ZrCrAs2 (space group P-3m1) / r2SCAN / ΔE_f -0.86 eV per atom
Ti6SnSb2 (space group P-62m, no. 189) / BLYP (remark: doubtful: it includes the strain energy of another functional's geometry) / ΔE_f -0.22 eV per atom
MoTiSSe3 (space group Pm, no. 6) / MACE-MPA-0 (machine-learned potential) (remark: doubtful: it includes the strain energy of another functional's geometry) / ΔE_f -0.83 eV per atom
VNi8 (space group I4/mmm, no. 139) / r2SCAN / ΔE_f -0.09 eV per atom
Cu3ReCl2F6 (space group C2/m, no. 12) / r2SCAN+rVV10 / ΔE_f -1.59 eV per atom
Zr3SiB (space group Cmcm, no. 63) / PBEsol / ΔE_f -0.67 eV per atom
Hf5BSn3 (space group P63/mcm, no. 193) / r2SCAN / ΔE_f -0.59 eV per atom
V4MoSi3C8 (space group P3m1) / r2SCAN / ΔE_f 0.02 eV per atom
Mg6GaSi (space group Amm2) / r2SCAN / ΔE_f -0.04 eV per atom
VMoF6 (space group Fm-3m, no. 225) / r2SCAN+U / ΔE_f -2.97 eV per atom
PdIrGe2 (space group Pmc21, no. 26) / r2SCAN / ΔE_f -0.41 eV per atom
V3W2Mo3 (space group Immm, no. 71) / r2SCAN / ΔE_f -0.10 eV per atom
Nb2Fe3Ga (space group P63/mmc, no. 194) / r2SCAN / ΔE_f -0.19 eV per atom
RbNpPo2 (space group R-3m, no. 166) / r2SCAN+rVV10 / ΔE_f -1.16 eV per atom
MgGa2S4 (space group C2/c, no. 15) / r2SCAN+rVV10 / ΔE_f -1.09 eV per atom
K4U3TiN8 (space group C2, no. 5) / r2SCAN / ΔE_f -1.16 eV per atom
Ca2Cu3Si2 (space group C2/m, no. 12) / r2SCAN / ΔE_f -0.32 eV per atom
Y2TiMoCSi2 (space group Cm, no. 8) / HSE06 / ΔE_f -0.72 eV per atom
Sc2IrPt (space group P4/mmm) / r2SCAN / ΔE_f -1.20 eV per atom
RbAgPaTe3 (space group P21/m, no. 11) / r2SCAN+rVV10 / ΔE_f -0.96 eV per atom
KCN (space group Pmmn) / r2SCAN+rVV10 / ΔE_f -0.38 eV per atom [measured: KCN (Fm-3m): formation enthalpy -113 kJ/mol (298 K)]
MgCdZnO3 (space group Cc, no. 9) / r2SCAN / ΔE_f -1.90 eV per atom
Al2(CN2)3 (space group R-3c, no. 167) / r2SCAN / ΔE_f -0.53 eV per atom
IrNiCuAl (space group F-43m, no. 216) / rVV10 (remark: doubtful: it includes the strain energy of another functional's geometry) / ΔE_f -0.36 eV per atom
TiCuIn (space group P63/mmc) / SevenNet-l3i5 (machine-learned potential) / ΔE_f -0.15 eV per atom
PtAu2Zn7 (space group P3m1, no. 156) / r2SCAN / ΔE_f -0.24 eV per atom
Ta2V0.75Mg0.25O6 (space group P42/mnm, no. 136), random alloy / r2SCAN+U / ΔE_f -3.08 eV per atom
ScPd2Al2 (space group C2/m) / r2SCAN / ΔE_f -0.81 eV per atom
NaLiCdO2 (space group P3m1, no. 156) / vdW-DF-cx / ΔE_f -1.51 eV per atom
Ca3Rh4Ga4 (space group I-43m, no. 217) / r2SCAN / ΔE_f -0.74 eV per atom
HfNS (space group P-3m1, no. 164) / r2SCAN+rVV10 / ΔE_f -1.56 eV per atom
PtSi2 (space group Cmce) / r2SCAN / ΔE_f -0.33 eV per atom